Calculated properties

## orthorhombic KOH·5H2O (space group Cmm2)
r2SCAN+rVV10 results
cell volume: 522.7 Å³
number of formula units Z: 4

## tetragonal SnO2 (space group I4/m)
DFT (PBEsol) results
volume of the conventional unit cell (24 atoms): 362.6 Å³
volume per atom: 15.11 Å³

## rhombohedral Rh2Ba2Si (space group R-3m)
SevenNet-0 (machine-learned potential) results
volume of the unit cell (hexagonal axes): 485.2 Å³
number of atoms in the cell: 15
volume per atom: 32.35 Å³

## tetragonal SnAg2ZnTe4 (space group I-42m)
r2SCAN+rVV10 results
volume of the unit cell (Z = 2): 505.4 Å³

## triclinic SnNa2Se3 (space group P-1)
DFT (PBEsol) results
cell volume: 316.4 Å³
number of atoms in the cell: 12

## tetragonal MgPb2SeTe2 (space group I4/mmm)
r2SCAN meta-GGA results
unit cell volume: 374.9 Å³
number of formula units Z: 2
volume per atom: 31.25 Å³

## ZrGeO4 (space group I41/amd)
DFT (PBEsol) results
conventional cell volume (Z = 4): 281.8 Å³

## orthorhombic NaK2Cs3Te3 (space group Amm2)
DFT (PBE) results
unit cell volume (18 atoms): 812.7 Å³

## tetragonal Nb2Se (space group P4/nmm)
GFN1-xTB (tight binding) results
remark: doubtful: it relaxed to a cell whose proportions differ from the given one's by over 8%
unit cell volume (Z = 2): 104.4 Å³

## orthorhombic Al4PdRu3 (space group Pmmm)
DFT (PBEsol) results
unit-cell volume: 106.5 Å³
number of atoms in the cell: 8

## hexagonal FeZr3Hf3Sb2 (space group P-62m)
DFT (PBEsol) results
volume of the unit cell (Z = 1): 182.6 Å³

## SnSi4C5 (space group R3m)
PET-MAD-S 1.6 (machine-learned potential) results
volume of the conventional unit cell (hexagonal axes): 344.3 Å³
number of formula units Z: 3

## monoclinic CuLa4P4O (space group C2/m)
r2SCAN+rVV10 results
volume of the unit cell: 927.6 Å³
number of formula units Z: 4
volume per atom: 23.19 Å³

## tetragonal LiBF4 (space group I-4)
r2SCAN0 results
volume of the unit cell (12 atoms): 179.9 Å³
volume per atom: 14.99 Å³

## cubic AlAuTi (space group F-43m)
r2SCAN meta-GGA results
unit-cell volume: 223.4 Å³
number of atoms in the cell: 12

## monoclinic Sn4AgNi2 (space group C2/m)
DFT (PBEsol) results
volume of the unit cell: 272.4 Å³
number of formula units Z: 2

## trigonal Pt5Se8Te2 (space group P3m1)
r2SCAN+rVV10 results
unit cell volume: 325.6 Å³
number of atoms in the cell: 15

## rhombohedral Ti3La4O12 (space group R-3)
r2SCAN+U results
unit cell volume (hexagonal axes): 703.9 Å³
number of atoms in the cell: 57

## hexagonal Ti2GeN (space group P6_3/mmc)
r2SCAN meta-GGA results
volume of the unit cell: 101.9 Å³
number of formula units Z: 2

## orthorhombic NbWO4 (space group Cmmm)
rev-vdW-DF2 results
unit cell volume: 139.7 Å³
number of formula units Z: 2

## orthorhombic Mn2VSi6 (space group C222)
r2SCAN meta-GGA results
cell volume V (Z = 2): 211.7 Å³
volume per atom: 11.76 Å³

## B2 NiAl (space group Pm-3m)
SevenNet-l3i5 (machine-learned potential) results
unit cell volume (Z = 1): 24.04 Å³

## cubic GeSi7 (space group P-43m)
r2SCAN meta-GGA results
unit-cell volume (8 atoms): 163.5 Å³

## orthorhombic RbCsAs2O4 (space group Pmc2_1)
r2SCAN meta-GGA results
cell volume V (16 atoms): 341.2 Å³
volume per atom: 21.33 Å³

## monoclinic Zn3Hg2CdO6 (space group Cm)
TPSS results
volume of the conventional unit cell: 348.8 Å³
number of atoms in the cell: 24

## hexagonal SrRbCO3F (space group P-6m2)
DFT-LDA results
unit cell volume (Z = 1): 108.4 Å³
volume per atom: 15.49 Å³

## tetragonal HgInNaSc (space group P4/nmm)
PET-OMat-S (machine-learned potential) results
volume of the conventional unit cell: 186.2 Å³
number of atoms in the cell: 8

## orthorhombic Hg4SF2 (space group Fmm2)
r2SCAN+D4 results
unit cell volume: 586.9 Å³
number of formula units Z: 4

## rhombohedral Na3Cs3P2 (space group R-3m)
DFT (PBEsol) results
volume of the unit cell (hexagonal axes, 24 atoms): 887.7 Å³
volume per atom: 36.99 Å³

## orthorhombic Sn4Cd3ZnSc4 (space group Imm2)
DFT (PBEsol) results
conventional cell volume: 507.6 Å³
number of formula units Z: 2

## trigonal Al4TeSeS2 (space group P3m1)
PBE+D3 results
cell volume V: 199.0 Å³
number of atoms in the cell: 8

## orthorhombic InCu2Sc6 (space group Immm)
r2SCAN meta-GGA results
unit cell volume (Z = 4): 763.6 Å³